NbAsP [C2/m], shear strain of +3.6% between the [001] and [010] directions by DFT-r2SCAN (remark: without LO-TO splitting) → highest Γ-point phonon frequency 375 cm^-1